DFT results

monoclinic Cs<sub>2</sub>MgBr<sub>4</sub> (space group P2<sub>1</sub>/m) was studied in r2SCAN+rVV10, where its energy above hull equals 30 meV/atom, its cohesive energy equals 3.25 eV/atom and its density equals 3.78 g/cm³.